First-principles data

## orthorhombic CrTiO₅ (Pnma, No. 62)
r2SCAN+U results
unit cell volume (Z = 4): 380.2 Å³
volume per atom: 13.58 Å³

## tetragonal LaCuAu₂ (I4/mmm, No. 139)
GGA-PBEsol results
cell volume (Z = 2): 165.0 Å³

## α-zinc thioaluminate
GGA-PBEsol results
unit cell volume: 992.5 Å³
number of atoms in the cell: 56
volume per atom: 17.72 Å³

## monoclinic BaTe₄O₉ (C2/c, No. 15)
r2SCAN+D3 results
volume of the conventional unit cell: 1867 Å³
number of atoms in the cell: 112

## Ca3MgTe4 (Cmmm)
r²SCAN results
cell volume V: 495.4 Å³
number of formula units Z: 2

## orthorhombic VZnPt₇ (Imm2, No. 44)
GGA-PBEsol results
unit cell volume: 262.4 Å³
number of atoms in the cell: 18
volume per atom: 14.58 Å³

## La2FeNiO6 (R-3)
SevenNet-l3i5 (machine-learned potential) results
volume of the unit cell (hexagonal axes): 363.9 Å³
number of atoms in the cell: 30

## Li2AgSb (Amm2)
PET-MAD-S 1.6 (machine-learned potential) results
unit cell volume: 199.5 Å³
number of atoms in the cell: 8

## tetragonal Cu₃In (I4/mmm, No. 139)
DFT-LDA results
conventional cell volume (Z = 2): 104.8 Å³

## orthorhombic Rb₂TiO(P₂O₇) (Pnma, No. 62)
r²SCAN results
unit cell volume: 883.0 Å³
number of atoms in the cell: 52

## triclinic Sr₂MoO₅ (P1, No. 1)
HSE results
cell volume V: 531.5 Å³
number of atoms in the cell: 32

## tetragonal scandium niobate (P-4m2, No. 115)
MACE-MPA-0 (machine-learned potential) results
volume of the unit cell (6 atoms): 65.28 Å³